{"formula": "HfZrTiNiPd3As4", "sg": "Pm, monoclinic", "xc": "r2SCAN", "g(EF) [per eV per atom]": 0.097}